DFT results

Compound, Symmetry, Theory, Result
Hf2V3Mn, "R-3m, rhombohedral", DFT (r2SCAN), Curie temperature (Tc) 620 K; magnetic ordering temperature in the mean-field approximation 1110 K; Weiss constant θ -1750 K; magnon bandwidth 598 meV
Mg2CrSbO6, P21/m, r²SCAN+U, Curie temperature (Tc) 11 K; magnetic ordering temperature in the mean-field approximation 23 K; Weiss constant θ 23 K; magnon bandwidth 7.4 meV; spin-wave stiffness coefficient 5.6 meV Å²; exchange stiffness parameter 0.07 pJ/m
Na2FeOsO6, "C2/m, monoclinic", DFT (r2SCAN), Curie temperature (Tc) 147 K; magnetic ordering temperature in the mean-field approximation 238 K; Weiss constant θ 238 K; magnon bandwidth 65 meV
Ag3MoI2Br6, "C2/m, monoclinic", DFT (r2SCAN), Curie temperature (Tc) 148 K; magnetic ordering temperature in the mean-field approximation 199 K; Weiss constant θ 199 K; magnon bandwidth 161 meV
FeBPO4(OH)2, "P3221, trigonal", r²SCAN+U, Curie temperature (Tc) 0.83 K; magnetic ordering temperature in the mean-field approximation 7.4 K; Weiss constant θ 7.4 K; magnon bandwidth 2.1 meV